AlSiTe (R-3m) by r2SCAN+rVV10 (remark: without LO-TO splitting) → top zone-centre optical mode 487 cm^-1
rhombohedral LiAl₄O₅(OH)₃ (R3m, rhombohedral) by r2SCAN (remark: without LO-TO splitting) → top zone-centre optical mode 2359 cm^-1
orthorhombic Zr₃Ru₂Cu (Cmmm, orthorhombic) by PET-OMat-S (machine-learned potential) (remark: without LO-TO splitting) → top zone-centre optical mode 213 cm^-1
orthorhombic TiV₅ (Cmmm, orthorhombic) by PBEsol (remark: without LO-TO splitting) → top zone-centre optical mode 269 cm^-1
wurtsalt ZnZrN2 (P3m1) by r2SCAN (remark: without LO-TO splitting) → top zone-centre optical mode 687 cm^-1
hexagonal CeTeF (P6₃/mmc, hexagonal) by SevenNet-l3i5 (machine-learned potential) (remark: without LO-TO splitting) → top zone-centre optical mode 211 cm^-1
cubic ordered Mg₀.₇₅Hg₀.₂₅Te (P4̄3m, cubic), at 6 GPa by PBEsol+D3 (remark: without LO-TO splitting) → top zone-centre optical mode 329 cm^-1
tetragonal Ba₄Fe₂S₄I₅ (I4/m, tetragonal) by r2SCAN+rVV10 (remark: without LO-TO splitting) → top zone-centre optical mode 399 cm^-1
monoclinic SnHf₂S₂Se₄ (C2, monoclinic) by rVV10 (remark: without LO-TO splitting) → top zone-centre optical mode 281 cm^-1
tetragonal Ga₂AlAs₃ (I4̄m2, tetragonal), +2.4% biaxial strain in the (001) plane by PET-OMat-S (machine-learned potential) (remark: without LO-TO splitting) → top zone-centre optical mode 350 cm^-1
half-Heusler TiIrAs (F-43m) by MACE-MPA-0 (machine-learned potential) (remark: without LO-TO splitting) → top zone-centre optical mode 227 cm^-1
trigonal Sr₃MgTa₂O₉ (P3̄m1, trigonal) by r2SCAN (remark: has imaginary modes; without LO-TO splitting) → top zone-centre optical mode 879 cm^-1
trigonal ScAgS₂ (P3m1, trigonal) by PBEsol (remark: without LO-TO splitting) → top zone-centre optical mode 355 cm^-1
monoclinic ordered In₀.₂₅Al₀.₇₅As₀.₂₅Sb₀.₇₅ (Cm, monoclinic), at 1 GPa by HSE06 (remark: without LO-TO splitting) → top zone-centre optical mode 357 cm^-1
monoclinic V₃Co₂Ir (C2/m, monoclinic) by PBEsol (remark: without LO-TO splitting) → top zone-centre optical mode 279 cm^-1
cubic BaSrAgBi (F4̄3m, cubic), +4.5% biaxial strain in the (111) plane by HSE06 (remark: without LO-TO splitting) → top zone-centre optical mode 100 cm^-1
BiSe2 (C2/m) by r2SCAN+rVV10 (remark: without LO-TO splitting) → top zone-centre optical mode 266 cm^-1
monoclinic ordered Si₀.₅Ge₀.₁₂₅Sn₀.₃₇₅ (P2, monoclinic) by HSE06 (remark: without LO-TO splitting) → top zone-centre optical mode 431 cm^-1
monoclinic NaY₂AgSe₄ (P2/m, monoclinic), -2% uniaxial strain along [010] by r2SCAN (remark: without LO-TO splitting) → top zone-centre optical mode 223 cm^-1
SrAgSbTe3 (P21/m) by r2SCAN+rVV10 (remark: without LO-TO splitting) → top zone-centre optical mode 151 cm^-1
monoclinic CaBiCoO₅ (P2₁/c, monoclinic) by r2SCAN+U (remark: without LO-TO splitting) → top zone-centre optical mode 669 cm^-1
triclinic AgCr(PO₄)₂ (P1̄, triclinic) by r2SCAN+U (remark: without LO-TO splitting) → top zone-centre optical mode 1075 cm^-1
tetragonal ZrAgGa₂ (P4/mmm, tetragonal), +3% biaxial strain in the (001) plane by r2SCAN (remark: without LO-TO splitting) → top zone-centre optical mode 210 cm^-1
triclinic CH₃F₂NOS (P1̄, triclinic), at 1 GPa by rVV10 (remark: without LO-TO splitting) → top zone-centre optical mode 3080 cm^-1